formula; symmetry; case; functional; remark; result
Li2CN2; I4/mmm; phosphorus atom occupying a nitrogen lattice site, at the chemical potential limit most favorable to the defect; r2SCAN with HSE06 band edges; -; "formation energy in the +1 charge state with the Fermi level at the valence band maximum 1.09 eV; formation energy in the 0 charge state with the Fermi level at the valence band maximum 2.21 eV"
Sr2InAs2; Cmc21; -; hybrid DFT (HSE06); -; calculated energy band gap 0.00 eV
ordered PbZr0.5Ti0.5O3; R3m; lanthanum atom occupying a lead lattice site, at (0, 0, 0.5) on Wyckoff site 3a, growth optimized to form this defect; r2SCAN with HSE06 band edges; further charges may be stable; formation energy in the +1 charge state with the Fermi level at the valence band maximum -2.06 eV
Ba4Zn3Ga2; C2/m; -; DFT (r2SCAN); -; "C11 32.4 GPa; C12 14.9 GPa; C13 21.7 GPa; C22 60.1 GPa; C23 13.5 GPa; C33 35.7 GPa"
IrSi3P3; P1; -; DFT (r2SCAN); -; cell volume per atom 16.7 Å³/atom
Ni5AuAg2; Fmm2; -; AM05; -; "density of states within about 0.4 eV of the Fermi energy 1.544 states/eV per atom; spin polarization ratio near the Fermi energy -45.42 %; largest atomic spin magnetic moment 0.432 μ_B"
YRuPtGe2; I-4m2; -; DFT (r2SCAN); -; "EFG tensor eigenvalue V_zz for Ge -4.89 ×10²¹ V/m²; η of the EFG at Ge 0.33; Ge quadrupolar coupling constant C_Q (absolute value) 23.2 MHz; highest Ge NQR frequency 3.83 MHz"
V4Ni; C2/m; +3% (001) biaxial strain; MEAM (force field); -; lowest zone-centre optic mode frequency (negative when imaginary) 146.7 1/cm
CuGaZn; P4/nmm; -; DFT (PBEsol); -; electrical resistivity at 300 K 6.1 micro-ohm cm
Ba5Si2N6; P212121; -; DFT (r2SCAN); -; "electronic part of the relative permittivity (ε_el) 5.96; phonon contribution to the static permittivity 14.4; refractive index n 2.44; birefringence Δn 0.123; sub-bandgap reflectance 0.175; electronic polarizability α_e 36.5 Å³ per formula unit"
α-MgSO4; -; (110) surface, half a layer of Mg termination above O, from the bulk band edges; hybrid DFT (HSE06); -; surface IP 8.46 eV
Na2TiF6; P321; -; DFT (r2SCAN); -; B_0 35 GPa
CsDyS4; P4/nbm; chlorine atom occupying a sulfur lattice site; hybrid DFT (HSE06); "further charges may be stable; 4f levels left out"; "(+1/−1) thermodynamic transition level above the valence band edge 0.57 eV; (+1/−1) thermodynamic transition level below the conduction band edge 1.43 eV"
RbHoCdBr6; P-31c; -; r2SCAN+rVV10; 4f levels left out; "E_above_hull 28 meV per atom; volumetric mass density 4.31 g/cm³"
ScZr2Ir3; P-3m1; -; DFT (r2SCAN); -; "ε_2 at 0.5 eV excluding the intraband (Drude) term 50; ε_2 at 0.75 eV excluding the intraband (Drude) term 25; ε_2 at 1 eV excluding the intraband (Drude) term 15; ε_2 at 1.25 eV excluding the intraband (Drude) term 14; ε_2 at 1.5 eV excluding the intraband (Drude) term 9.7; ε_2 at 2 eV excluding the intraband (Drude) term 8.0"
L12 Fe3Ga; Pm-3m; at 300 K; DFT (r2SCAN); -; "3rd-order/2nd-order force ratio in percent for thermal displacements with classical statistics 13; Γ_4ph as a percentage of Γ_total for heat-carrying phonons 8; percentage of lattice thermal conductivity from wave-like tunnelling 2"
Sc6PdGe2; P-62m; -; DFT (r2SCAN); -; "Bader volume averaged over Sc sites 13.6 Å3; Bader volume averaged over Pd sites 37.1 Å3; Bader volume averaged over Ge sites 34.2 Å3"
In3Ga3NP4As; P1; +0.75% (010) biaxial strain; DFT (r2SCAN); -; cell volume per atom 21.6 Å³/atom
CoAl2Si2; C2/m; -; DFT (r2SCAN); -; "modulus of rigidity 65.3 GPa; modulus of elasticity 169 GPa; Poisson's ratio σ 0.29; volumetric mass density 4.03 g/cm³; bulk modulus B 133 GPa; universal anisotropy 0.72"
Mn3TiO8; R-3m; -; r2SCAN+U+rVV10; -; "Mn 3d electron count per atom (filled states) 4.8; centroid of the occupied Mn 3d PDOS (E_VBM = 0) -3.76 eV; Ti 3d electron count per atom (filled states) 1.8; centroid of the occupied Ti 3d PDOS (E_VBM = 0) -3.39 eV; O 2p electron count per atom (filled states) 4.8; centroid of the occupied O 2p PDOS (E_VBM = 0) -2.67 eV"
RbBa2BiO5; Immm; evaluated at temperature T = 300 K; DFT (r2SCAN); -; "phononic part of the thermal conductivity for heat flow along the crystallographic a axis 2.2 W/m-K; lattice thermal conductivity along [010] 1.6 W/m-K; κ_ph ∥ c 1.6 W/m-K"
HfMoZn4; F-43m; -; DFT (r2SCAN); -; electronic density of states N(E_F) with SO coupling 0.42 per eV per atom
YMnRuP2; I-4m2; -; DFT (r2SCAN); -; "EFG tensor eigenvalue V_zz for Y -3.69 ×10²¹ V/m²; η of the EFG at Y 0.08; EFG tensor eigenvalue V_zz for Mn -0.68 ×10²¹ V/m²; η of the EFG at Mn 0.22; Mn quadrupolar coupling constant C_Q (absolute value) 5.41 MHz; highest Mn NQR frequency 1.61 MHz"
Rb2K2HgAs2; R-3m; -; r2SCAN+rVV10; -; "effective mass of electrons in the (001) plane 0.31 mₑ; c-axis electron effective mass 0.26 mₑ"
Mn5Sb(PO4)6; P1; -; r2SCAN+U; -; "E_above_hull 39 meV per atom; volumetric mass density 3.58 g/cm³; formation enthalpy with spin-orbit coupling -2.279 eV per atom"
SrLaMg2Ru; P4/mmm; -; DFT (r2SCAN); -; "EFG tensor eigenvalue V_zz for Ru 15.8 ×10²¹ V/m²; η of the EFG at Ru 0.00; Ru quadrupolar coupling constant C_Q (absolute value) 176 MHz; highest Ru NQR frequency 52.8 MHz"
Ba2ZnO3; C2/c; -; DFT (r2SCAN); -; "linear pressure coefficient of E_g 47.3 meV/GPa; calculated band gap volume deformation potential -3.83 eV; calculated change in the smallest direct energy gap per unit volumetric strain -3.95 eV; bulk modulus B 80.9 GPa"
AgZnHgI5; P1; -; r2SCAN+D3(BJ)-ATM; doubtful: it includes the strain energy of another functional's geometry; ΔE_f -0.64 eV per atom
Cu3Au-type Pt3In; -; (111) surface, film 11.5 angstroms in thickness; DFT (r2SCAN); -; work function 4.89 eV
KCaBO3; C2/m; -; DFT (r2SCAN); -; "average partial charge on potassium by Bader partitioning 0.84 e; average partial charge on calcium by Bader partitioning 1.61 e; average partial charge on boron by Bader partitioning 2.38 e; average partial charge on oxygen by Bader partitioning -1.61 e"
amorphous Hf2Si2O5N2; -; Sn on Si's site; hybrid DFT (HSE06); "this method missed its lab check in oxides; a learned potential made the glass"; "σ[ε_vert(-1→0) − E_VBM] over sites 0.91 eV; σ[ε_vert(-2→-1) − E_VBM] over sites 0.73 eV"
Y2ScN3; P-3m1; -; AMSET without the carriers' screening of phonons (r2SCAN's bands fitted to HSE06's, with spin-orbit coupling); -; "hole mobility at 600 K (AMSET) 26 cm² V⁻¹ s⁻¹; p-type PF_max (AMSET, 600 K) 14.9 μW/(cm K²); S (AMSET, p = 10¹⁹ cm⁻³, T = 600 K) 348 μV K⁻¹; ZT_max (p-type, T = 600 K, κ_ph assumed) 0.49; AMSET hole mobility along the second-best axis at 600 K 25 cm² V⁻¹ s⁻¹; Fröhlich scattering rate for holes in the pristine material at 600 K 123.9 per ps"